Simulation summary

PBE gives orthorhombic Ta2Ge (Pnma) a unit cell volume of 205.8 Å³ and a number of formula units Z of 4.
PET-MAD-S 1.6 (machine-learned potential) gives NaCl-type TlBr a cell volume V of 297.6 Å³ and a number of atoms in the cell of 8.
PET-OMat-S (machine-learned potential) gives Mg10CdPb (P-62m) a conventional cell volume (Z = 1) of 277.8 Å³ and a volume per atom of 23.15 Å³.
r²SCAN predicts that orthorhombic Ni2FeTe (Amm2) has a unit-cell volume of 1466 Å³ and a number of atoms in the cell of 96.